Computed values

compound, symmetry, theory, computed direct band gap [eV], computed E_gap with SO coupling [eV]
tetragonal NaTlGa2Te4, I422, r2SCAN+rVV10, 1.38, 1.04